According to DFT (PBEsol), tetragonal Gd3InO in P-4m2, tetragonal has a magnetic moment per atom of 0.00 μ_B/atom. According to r2SCAN+rVV10, La8Nb7VO32 in P2 has a magnetic moment per atom of 0.00 μ_B/atom. At the DFT (r2SCAN) level, tetragonal Ni2Pt6Al in P4_2/mnm, tetragonal shows a magnetic moment per atom of 0.27 μ_B/atom. At the DFT (r2SCAN) level, orthorhombic Y3Cu2Ga in Cmcm, orthorhombic shows a magnetic moment per atom of 0.00 μ_B/atom. According to r2SCAN0, Ba11Sr4LaO16 in I4/mmm has a magnetic moment per atom of 0.00 μ_B/atom. At the TASK level, AgCo4 in I4/m shows a magnetic moment per atom of 1.50 μ_B/atom. At the DFT-LDA level, monoclinic CrS2 (chromium disulfide) in C2/m, monoclinic (in the unit cell of TiS2) shows a magnetic moment per atom of 0.68 μ_B/atom. At the MS0 level, TaCo2 in Fd-3m (+1.5% biaxial strain in the (001) plane) shows a magnetic moment per atom of 0.90 μ_B/atom. According to r2SCAN+U+rVV10, triclinic MnH2I4 in P-1, triclinic has a magnetic moment per atom of 0.00 μ_B/atom. At the DFT (PBEsol) level, the (0001) surface of HoH3O3 in P63/m (3.5 Å film) shows a magnetic moment per atom of 0.57 μ_B/atom. At the DFT (r2SCAN) level, CoNi6Rh in P4/mmm shows a magnetic moment per atom of 0.93 μ_B/atom. According to r2SCAN+rVV10, monoclinic Na2Ce2NpS6 in C2/m, monoclinic has a magnetic moment per atom of 0.45 μ_B/atom. According to r2SCAN+rVV10, RbNbS2 in P-6m2 has a magnetic moment per atom of 0.00 μ_B/atom. According to DFT (r2SCAN), tetragonal TaCoNi2 in I4/mmm, tetragonal has a magnetic moment per atom of 0.00 μ_B/atom. According to DFT-LDA, tetragonal ordered MnAlSi0.25Ge0.75 in I4mm, tetragonal has a magnetic moment per atom of 0.63 μ_B/atom. According to r2SCAN+rVV10, monoclinic Rb2TeSe4 in C2/m, monoclinic has a magnetic moment per atom of 0.00 μ_B/atom. According to DFT (r2SCAN), AgBiFe2O6(O2) in P1 has a magnetic moment per atom of 0.17 μ_B/atom. According to r2SCAN+rVV10, cubic ScRu2Sb in Fm-3m, cubic has a magnetic moment per atom of 0.00 μ_B/atom. According to DFT (r2SCAN), orthorhombic Co5Pt in Amm2, orthorhombic has a magnetic moment per atom of 1.60 μ_B/atom. According to DFT (r2SCAN), tetragonal Cs2AgF6 in I4/mmm, tetragonal has a magnetic moment per atom of 0.00 μ_B/atom. At the DFT (r2SCAN) level, orthorhombic TaMoCo in Ima2, orthorhombic shows a magnetic moment per atom of 0.00 μ_B/atom. According to rSCAN, orthorhombic ZrNbVN3 in Imm2, orthorhombic (-0.8% isotropic strain within the (001) plane) has a magnetic moment per atom of 0.27 μ_B/atom. At the DFT (r2SCAN) level, tetragonal RhPd12Pt3 in P4/mmm, tetragonal shows a magnetic moment per atom of 0.43 μ_B/atom. At the DFT (r2SCAN) level, hexagonal ordered W0.5Mo0.5N2 in P-6m2, hexagonal shows a magnetic moment per atom of 0.00 μ_B/atom.